Computed values

Compound  Space group  System  Functional  Volume [Å³ per atom]
Sc3WO6  Ibca  -  r2SCAN+U  12.1
InGaV2O8  P-1  2 + 2 superlattice  BEEF-vdW  11.3
Ag2CdSiSeS3  Cm  -  DFT-r2SCAN  23.0
C13H19ClO3  P2_1  -  r2SCAN+rVV10  8.4